Computed values

Al at the Si position in amorphous Si$_{0.3333}$O$_{0.6667}$ (E$_F$ = E$_{VBM}$, μ_Al = E(fcc Al), μ_Si = E(elemental Si), energies per atom, average over sites) was studied in r²SCAN (remark: the same calculation in HSE06 failed its lab check; a learned potential made the glass), where its formation energy E^f[X^q] at q = 0 equals 2.44 eV and its formation energy E^f[X^q] at q = -1 equals 3.59 eV.

C at the Si position in amorphous Hf$_{0.1667}$Si$_{0.1667}$O$_{0.6667}$ (site average, E$_F$ − E$_V$ = 0, elemental references: C (graphite), Si) was studied in r²SCAN (remark: the same calculation in HSE06 failed its lab check; a learned potential made the glass), where its formation energy E^f[X^q] at q = +1 equals 5.09 eV, its formation energy E^f[X^q] at q = 0 equals 5.16 eV, its formation energy E^f[X^q] at q = -1 equals 9.31 eV and its formation energy E^f[X^q] at q = -2 equals 12.44 eV.

B on Zn's site in amorphous ZnSnO3 (mean over sites, Fermi level at the valence band's top, against α-rhombohedral B and hcp Zn) was studied in r²SCAN (remark: the same calculation in HSE06 failed its lab check; a learned potential made the glass), where its formation energy E^f[X^q] at q = +1 equals -2.87 eV.

Al at the Nb position in amorphous Nb$_{0.2857}$O$_{0.7143}$ (site-averaged, E$_F$ at VBM, μ from fcc Al and bcc Nb) was studied in r²SCAN (remark: the same calculation in HSE06 failed its lab check; a learned potential made the glass), where its formation energy E^f[X^q] at q = 0 equals 3.13 eV, its formation energy E^f[X^q] at q = -1 equals 4.52 eV and its formation energy E^f[X^q] at q = -2 equals 4.98 eV.

Within r²SCAN, C at the O position in amorphous In$_{0.1429}$Ga$_{0.1429}$Zn$_{0.1429}$O$_{0.5714}$ (site average, E$_F$ − E$_V$ = 0, references: C (graphite), O$_2$ (molecule)) (remark: the same calculation in HSE06 failed its lab check; a learned potential made the glass) is found to have a formation energy E^f[X^q] at q = +2 of 2.88 eV, a formation energy E^f[X^q] at q = +1 of 4.62 eV, a formation energy E^f[X^q] at q = 0 of 6.62 eV, a formation energy E^f[X^q] at q = -1 of 8.47 eV and a formation energy E^f[X^q] at q = -2 of 10.35 eV.